DFT results

[r²SCAN] Y3P2Se (P-3m1): unit cell volume (6 atoms) = 139.7 Å³
[LDA] Ba4MgSe5 (R-3m): unit cell volume (hexagonal axes, Z = 3) = 935.8 Å³
[r²SCAN+rVV10] chalcopyrite ZnSnAs2 (I-42d): unit cell volume = 399.4 Å³, number of formula units Z = 4
[SevenNet-l3i5 (machine-learned potential)] CrTaF6 (I4/mmm) (remark: doubtful: it relaxed to a cell whose proportions differ from the given one's by over 8%): unit cell volume = 304.5 Å³, number of atoms in the cell = 16
[PBEsol] TaMoC2 (R-3m): unit cell volume (hexagonal axes) = 126.9 Å³, number of formula units Z = 3, volume per atom = 10.57 Å³
[r²SCAN+rVV10] Sc2WTe5 (P-1): unit cell volume = 932.5 Å³, number of formula units Z = 4
[r²SCAN] KCu4Se3 (P4/mmm): unit cell volume = 155.8 Å³, number of formula units Z = 1
[RPBE] ferrous oxide (Fm-3m): unit cell volume = 81.12 Å³, number of atoms in the cell = 8
[PBEsol] trisilver tetroxide (P21/c): unit cell volume = 180.2 Å³, number of formula units Z = 2
[r²SCAN+rVV10] Sc8Fe2In3Ga3 (I4/mmm): unit cell volume (32 atoms) = 603.2 Å³
[r²SCAN] Sr2GdTaO6 (I4/m): unit cell volume = 288.0 Å³, number of atoms in the cell = 20, volume per atom = 14.40 Å³
[PBEsol] SnNi2SeS2 (C2/m): unit cell volume (24 atoms) = 409.0 Å³
[r²SCAN] Ba3CuRu2O9 (Cmcm): unit cell volume = 819.6 Å³, number of formula units Z = 4
[r²SCAN] Rb2TlScCl6 (P4/mmm): unit cell volume = 332.3 Å³, number of atoms in the cell = 10, volume per atom = 33.23 Å³
[PBEsol] Zr2N (P42/mnm): unit cell volume = 94.49 Å³, number of atoms in the cell = 6
[r²SCAN] NaAl(CO3)2 (R-3): unit cell volume (hexagonal axes, 30 atoms) = 289.5 Å³, volume per atom = 9.650 Å³